Calculated properties

When Ba4Na4Se3SF4 [I4mm] is calculated with PET-MAD-S 1.6 (machine-learned potential), the unit cell volume is 765.8 Å³ and the number of atoms in the cell is 32.